When Ba2Ti4O9F2 (space group C2/m, monoclinic) is calculated with DFT (r2SCAN), the principal EFG component V_zz at the Ba site is 6.04 ×10²¹ V/m², the (V_xx − V_yy)/V_zz at the Ba site is 0.85, the Ba quadrupolar coupling constant C_Q (absolute value) is 34.5 MHz, the highest-frequency Ba NQR line is 19.2 MHz, the principal EFG component V_zz at the F site is 3.69 ×10²¹ V/m² and the (V_xx − V_yy)/V_zz at the F site is 0.00.

When LaFeAl (space group C2/m) is calculated with DFT (r2SCAN), the principal EFG component V_zz at the Al site is 2.29 ×10²¹ V/m², the (V_xx − V_yy)/V_zz at the Al site is 0.42, the Al quadrupolar coupling constant C_Q (absolute value) is 8.11 MHz and the highest-frequency Al NQR line is 2.35 MHz.

When Ag2Al2TeSe3 (space group C2, monoclinic) is calculated with r²SCAN+rVV10, the principal EFG component V_zz at the Ag site is 4.13 ×10²¹ V/m², the (V_xx − V_yy)/V_zz at the Ag site is 0.23, the principal EFG component V_zz at the Al site is 0.21 ×10²¹ V/m², the (V_xx − V_yy)/V_zz at the Al site is 0.34, the Al quadrupolar coupling constant C_Q (absolute value) is 0.743 MHz and the highest-frequency Al NQR line is 0.218 MHz.

When C10H26O6P2Sn (space group P-1, triclinic) is calculated with r²SCAN+rVV10, the principal EFG component V_zz at the Sn site is -57.0 ×10²¹ V/m², the (V_xx − V_yy)/V_zz at the Sn site is 0.03, the principal EFG component V_zz at the P site is 4.10 ×10²¹ V/m² and the (V_xx − V_yy)/V_zz at the P site is 0.19.

When strontium molybdenum trioxide (space group C2/m, monoclinic) is calculated with r²SCAN+U, the principal EFG component V_zz at the Sr site is -3.97 ×10²¹ V/m², the (V_xx − V_yy)/V_zz at the Sr site is 0.66, the Sr quadrupolar coupling constant C_Q (absolute value) is 29.3 MHz, the highest-frequency Sr NQR line is 4.70 MHz, the principal EFG component V_zz at the Mo site is -10.8 ×10²¹ V/m² and the (V_xx − V_yy)/V_zz at the Mo site is 0.48.

We ran r²SCAN+rVV10 on BaCaN (space group P3m1, trigonal) and found that its principal EFG component V_zz at the Ba site is -16.2 ×10²¹ V/m², its (V_xx − V_yy)/V_zz at the Ba site is 0.00, its Ba quadrupolar coupling constant C_Q (absolute value) is 92.5 MHz, its highest-frequency Ba NQR line is 46.2 MHz, its principal EFG component V_zz at the Ca site is 1.19 ×10²¹ V/m² and its (V_xx − V_yy)/V_zz at the Ca site is 0.00.

We ran DFT (r2SCAN) on Li3SmBi2 (space group P-3m1, trigonal) and found that its principal EFG component V_zz at the Bi site is 2.52 ×10²¹ V/m², its (V_xx − V_yy)/V_zz at the Bi site is 0.00, its Bi quadrupolar coupling constant C_Q (absolute value) is 25.8 MHz and its highest-frequency Bi NQR line is 4.29 MHz.

When Cs2AlU3O12 (space group R-3m, rhombohedral) is calculated with DFT (r2SCAN), the principal EFG component V_zz at the Cs site is 1.46 ×10²¹ V/m², the (V_xx − V_yy)/V_zz at the Cs site is 0.00, the Cs quadrupolar coupling constant C_Q (absolute value) is 0.121 MHz, the highest-frequency Cs NQR line is 0.026 MHz, the principal EFG component V_zz at the Al site is 0.30 ×10²¹ V/m² and the (V_xx − V_yy)/V_zz at the Al site is 0.00.

We ran DFT (r2SCAN) on PdRhF6 (space group R-3, rhombohedral) and found that its principal EFG component V_zz at the Rh site is -6.02 ×10²¹ V/m², its (V_xx − V_yy)/V_zz at the Rh site is 0.70, its principal EFG component V_zz at the F site is 18.4 ×10²¹ V/m² and its (V_xx − V_yy)/V_zz at the F site is 0.69.

When Hf2ZrFe4Si4 (space group Immm, orthorhombic) is calculated with DFT (r2SCAN), the principal EFG component V_zz at the Hf site is 6.56 ×10²¹ V/m², the (V_xx − V_yy)/V_zz at the Hf site is 0.71, the Hf quadrupolar coupling constant C_Q (absolute value) is 535 MHz, the highest-frequency Hf NQR line is 108 MHz, the principal EFG component V_zz at the Zr site is 3.70 ×10²¹ V/m² and the (V_xx − V_yy)/V_zz at the Zr site is 0.24.

We ran DFT (r2SCAN) on Tl2Pt(IO3)6 (space group R-3, rhombohedral) and found that its principal EFG component V_zz at the Tl site is 3.92 ×10²¹ V/m², its (V_xx − V_yy)/V_zz at the Tl site is 0.00, its principal EFG component V_zz at the I site is -54.5 ×10²¹ V/m², its (V_xx − V_yy)/V_zz at the I site is 0.33, its I quadrupolar coupling constant C_Q (absolute value) is 907 MHz and its highest-frequency I NQR line is 267 MHz.

We ran DFT (r2SCAN) on BaCo2Ga6Al3 (space group P6/mmm) and found that its principal EFG component V_zz at the Ba site is 1.14 ×10²¹ V/m², its (V_xx − V_yy)/V_zz at the Ba site is 0.00, its Ba quadrupolar coupling constant C_Q (absolute value) is 6.48 MHz, its highest-frequency Ba NQR line is 3.24 MHz, its principal EFG component V_zz at the Co site is -1.67 ×10²¹ V/m² and its (V_xx − V_yy)/V_zz at the Co site is 0.00.

When Mg2TiRh4Sn (space group P4/mmm, tetragonal) is calculated with DFT (r2SCAN), the principal EFG component V_zz at the Ti site is 0.45 ×10²¹ V/m², the (V_xx − V_yy)/V_zz at the Ti site is 0.00, the Ti quadrupolar coupling constant C_Q (absolute value) is 2.67 MHz, the highest-frequency Ti NQR line is 0.573 MHz, the principal EFG component V_zz at the Rh site is 2.68 ×10²¹ V/m² and the (V_xx − V_yy)/V_zz at the Rh site is 0.96.

When Sr4BiAsO (space group I4mm) is calculated with r²SCAN+rVV10, the principal EFG component V_zz at the Bi site is -5.83 ×10²¹ V/m², the (V_xx − V_yy)/V_zz at the Bi site is 0.00, the Bi quadrupolar coupling constant C_Q (absolute value) is 59.5 MHz, the highest-frequency Bi NQR line is 9.92 MHz, the principal EFG component V_zz at the As site is -3.14 ×10²¹ V/m² and the (V_xx − V_yy)/V_zz at the As site is 0.00.

We ran DFT (r2SCAN) on Ag2Sb (space group C2/m, monoclinic) and found that its principal EFG component V_zz at the Sb site is 8.29 ×10²¹ V/m², its (V_xx − V_yy)/V_zz at the Sb site is 0.50, its Sb quadrupolar coupling constant C_Q (absolute value) is 109 MHz and its highest-frequency Sb NQR line is 31.3 MHz.

When AuZnAl (space group Fddd, orthorhombic) is calculated with DFT (r2SCAN), the principal EFG component V_zz at the Zn site is 1.25 ×10²¹ V/m², the (V_xx − V_yy)/V_zz at the Zn site is 0.54, the Zn quadrupolar coupling constant C_Q (absolute value) is 3.68 MHz, the highest-frequency Zn NQR line is 1.05 MHz, the principal EFG component V_zz at the Al site is 0.34 ×10²¹ V/m² and the (V_xx − V_yy)/V_zz at the Al site is 0.83.

We ran DFT (r2SCAN) on Ac2MgRhO6 (space group P21/c, monoclinic) and found that its principal EFG component V_zz at the Mg site is 0.48 ×10²¹ V/m², its (V_xx − V_yy)/V_zz at the Mg site is 0.57, its Mg quadrupolar coupling constant C_Q (absolute value) is 2.29 MHz, its highest-frequency Mg NQR line is 0.652 MHz, its principal EFG component V_zz at the Rh site is -15.5 ×10²¹ V/m² and its (V_xx − V_yy)/V_zz at the Rh site is 0.09.

We ran DFT (r2SCAN) on Ni4Pt5Ag (space group P4/mmm, tetragonal) and found that its principal EFG component V_zz at the Ag site is -2.60 ×10²¹ V/m² and its (V_xx − V_yy)/V_zz at the Ag site is 0.00.

We ran r²SCAN+rVV10 on Ba3YSe4 (space group Cmmm, orthorhombic) and found that its principal EFG component V_zz at the Y site is -1.81 ×10²¹ V/m² and its (V_xx − V_yy)/V_zz at the Y site is 0.87.

When ScMoAl (space group Imma) is calculated with DFT (r2SCAN), the principal EFG component V_zz at the Sc site is -1.39 ×10²¹ V/m², the (V_xx − V_yy)/V_zz at the Sc site is 0.22, the Sc quadrupolar coupling constant C_Q (absolute value) is 7.42 MHz, the highest-frequency Sc NQR line is 1.58 MHz, the principal EFG component V_zz at the Mo site is 8.80 ×10²¹ V/m² and the (V_xx − V_yy)/V_zz at the Mo site is 0.26.

When Ru2IrGa4 (space group I4/mmm) is calculated with DFT (r2SCAN), the principal EFG component V_zz at the Ga site is 10.1 ×10²¹ V/m² and the (V_xx − V_yy)/V_zz at the Ga site is 0.05.

When SrIrSi (space group Cmce, orthorhombic) is calculated with DFT (r2SCAN), the principal EFG component V_zz at the Sr site is -4.43 ×10²¹ V/m², the (V_xx − V_yy)/V_zz at the Sr site is 0.44, the Sr quadrupolar coupling constant C_Q (absolute value) is 32.6 MHz, the highest-frequency Sr NQR line is 5.35 MHz, the principal EFG component V_zz at the Si site is -7.07 ×10²¹ V/m² and the (V_xx − V_yy)/V_zz at the Si site is 0.95.

We ran DFT (r2SCAN) on La2CeYN4 (space group P2/m) and found that its principal EFG component V_zz at the Y site is 2.42 ×10²¹ V/m² and its (V_xx − V_yy)/V_zz at the Y site is 0.40.

When Cs3Mg2H7 (space group I4/mmm, tetragonal) is calculated with DFT (r2SCAN), the principal EFG component V_zz at the Mg site is -1.12 ×10²¹ V/m², the (V_xx − V_yy)/V_zz at the Mg site is 0.00, the Mg quadrupolar coupling constant C_Q (absolute value) is 5.39 MHz and the highest-frequency Mg NQR line is 1.62 MHz.